Be2B2O5 (C2); r2SCAN; ρ_calc: 3.16 g/cc; cohesive energy (E_coh): 6.38 eV/atom
SrMgBeN2 (I4mm); r2SCAN; ρ_calc: 3.384 g/cc; average nearest-neighbor distance ⟨dNN⟩: 1.831 Å; lattice parameter a: 3.608 Å; c: 11.23 Å; mean distance between the beryllium site and the 2 closest atoms: 1.529 Å
ZnIn4As4S (R3m); r2SCAN; ρ_calc: 5.285 g/cc; average nearest-neighbor distance ⟨dNN⟩: 2.553 Å; lattice parameter a: 4.250 Å; c: 51.60 Å; mean distance between the arsenic site and the 4 closest atoms: 2.608 Å
amorphous Al57Si43 oxide; r2SCAN+rVV10 (remark: a learned potential made the glass); density d: 2.70 g/cc
B12 C4 Pt3 Ti11 (P-3m1); r2SCAN; ρ_calc: 7.17 g/cc; E_compound − E_competing phases: 56 meV atom⁻¹; cohesive energy (E_coh): 6.77 eV/atom; DOS at the Fermi level: 0.17 per eV per atom
NaRh3GeO8 (R-3m); r2SCAN; ρ_calc: 5.22 g/cc; E_compound − E_competing phases: 86 meV atom⁻¹; cohesive energy (E_coh): 4.59 eV/atom
ErHfZnSi2 (Cmcm); r2SCAN; ρ_calc: 8.62 g/cc; E_compound − E_competing phases: 80 meV atom⁻¹; DOS at the Fermi level: 0.34 per eV per atom
Al1 Sc1 Se3 (C2/m); r2SCAN; ρ_calc: 4.20 g/cc; E_compound − E_competing phases: 58 meV atom⁻¹; cohesive energy (E_coh): 4.49 eV/atom
Er3 S6 Sc1 (P21/m); r2SCAN+rVV10; ρ_calc: 5.74 g/cc; E_compound − E_competing phases: -2 meV atom⁻¹
a-W70C30; r2SCAN (remark: a learned potential made the glass); density d: 16.6 g/cc
Ba2 Hf1 Nb1 Te6 (P1); r2SCAN; ρ_calc: 5.98 g/cc; E_compound − E_competing phases: 63 meV atom⁻¹; cohesive energy (E_coh): 4.30 eV/atom; DOS at the Fermi level: 0.16 per eV per atom
Mo16 O44 Y1 (P1); r2SCAN+U; ρ_calc: 4.06 g/cc; E_compound − E_competing phases: 3 meV atom⁻¹
melt-quenched amorphous TiO2-ZrO2 (molar ratio 61:39); r2SCAN+rVV10 (remark: a learned potential made the glass); density d: 4.58 g/cc
Sr5C2Te (Imm2); r2SCAN; ρ_calc: 3.20 g/cc; E_compound − E_competing phases: 73 meV atom⁻¹; cohesive energy (E_coh): 3.82 eV/atom; DOS at the Fermi level: 0.51 per eV per atom
LiNiO2 (lithium nickel oxide) (P21/m); r2SCAN+U; ρ_calc: 4.85 g/cc; E_compound − E_competing phases: 7 meV atom⁻¹ [observed: LiNiO2 (R-3m): density 4.78 g/cm³]
Ba6 Bi1 Br3 Sb2 (C2/m); r2SCAN; ρ_calc: 4.869 g/cc; average nearest-neighbor distance ⟨dNN⟩: 3.461 Å; lattice parameter a: 8.736 Å; unit-cell parameter b: 15.13 Å; c: 8.349 Å; conventional unit-cell parameter β: 110.4 degrees
amorphous Fe67Zr20Co13; r2SCAN (remark: a learned potential made the glass); volumetric mass density: 7.551 g/cc; ⟨CN⟩: 12.505; mean bond distance: 2.709 Å; energy of formation: 0.035 eV/atom
melt-quenched amorphous HfO2–ZrO2–La2O3 (59.3 mol% HfO2, 34.9 mol% ZrO2, 5.8 mol% La2O3); r2SCAN+rVV10 (remark: a learned potential made the glass); volumetric mass density: 7.785 g/cc; Young's modulus: 142.484 GPa; average cation coordination: 6.562; mean bond distance: 2.165 Å; energy of formation: -3.716 eV/atom
Sc7Tl3 (Cmmm); r2SCAN; ρ_calc: 6.63 g/cc; E_compound − E_competing phases: 72 meV atom⁻¹; cohesive energy (E_coh): 3.71 eV/atom; DOS at the Fermi level: 0.58 per eV per atom
Al1 Mg3 Rh4 (Im-3m); PBEsol; ρ_calc: 7.52 g/cc; E_compound − E_competing phases: 7 meV atom⁻¹; DOS at the Fermi level: 0.39 per eV per atom
Si (silicon) (Ia-3), under biaxial strain of -0.8% in the (001) plane; r2SCAN; ρ_calc: 2.577 g/cc; average nearest-neighbor distance ⟨dNN⟩: 2.312 Å; min. Si–1NN distance: 2.312 Å; longest Si–neighbour distance in the first coordination sphere: 2.387 Å; (001) out-of-plane strain: 0.319 % [observed: Si (Si-III (gamma), cubic, Ia-3): density 2.559 g/cm³ (metastable, after pressure release)]
La6 O12 Te1 (R-3); r2SCAN; ρ_calc: 6.23 g/cc; E_compound − E_competing phases: -34 meV atom⁻¹; cohesive energy (E_coh): 6.43 eV/atom
TaS3 (P21/m); r2SCAN+D3(BJ); ρ_calc: 6.180 g/cc; average nearest-neighbor distance ⟨dNN⟩: 2.439 Å; lattice parameter a: 9.375 Å; unit-cell parameter b: 3.384 Å; c: 9.837 Å; conventional unit-cell parameter β: 107.4 degrees [observed: TaS3 (monoclinic, P21/m): density 6.2 g/cm³ (X-ray diffraction)]
Li2MoO4 (R-3); r2SCAN; ρ_calc: 3.07 g/cc; E_compound − E_competing phases: -61 meV atom⁻¹; cohesive energy (E_coh): 5.20 eV/atom [observed: density 3.03 g/cm³ (single crystal)]